| Crystal | Symmetry | Theory | Remark | Result |
|---|---|---|---|---|
| FeNi3 | I4/mmm | SevenNet-0 (machine-learned potential) | - | volume of the unit cell 88.25 Å³; number of atoms in the cell 8 |
| Ge2Ru2Sr | I4/mmm | DFT-PBEsol | doubtful: it relaxed to a cell whose proportions differ from the given one's by over 8% | volume of the conventional unit cell 187.4 Å³; number of formula units Z 2; volume per atom 18.74 Å³ |
| Cs2NaO4V | P21/m | PBE+U | - | conventional cell volume 327.8 Å³; number of atoms in the cell 16; volume per atom 20.49 Å³ |
| GdO | R3m | DFT-PBEsol | - | unit cell volume (hexagonal axes, Z = 3) 112.4 Å³ |
| ClCu2Se | I-42d | DFT-HSE06 | - | volume of the unit cell 335.7 Å³; number of formula units Z 4 |
| Bi2CdO6Pb | R3 | DFT-r2SCAN | - | volume of the conventional unit cell (hexagonal axes, Z = 3) 458.2 Å³ |
| LaPd3S4 | Pm-3n | DFT (LDA) | - | conventional cell volume (16 atoms) 291.2 Å³ |
| OsPdBi | F-43m | PBEsol+SOC | - | cell volume V (Z = 4) 239.2 Å³ |
| In2Mg2Sr | I4/mmm | DFT-PBEsol | - | cell volume V 276.9 Å³; number of atoms in the cell 10; volume per atom 27.69 Å³ |
| C3Ge4Sn | P3m1 | MACE-MPA-0 (machine-learned potential) | - | unit cell volume (8 atoms) 129.8 Å³ |
| Sc2IrCu | Fm-3m | PET-OMat-S (machine-learned potential) | - | unit cell volume (16 atoms) 272.1 Å³ |
| FeGa3O6 | Ia-3 | r2SCAN+U | - | unit cell volume (Z = 8) 808.0 Å³ |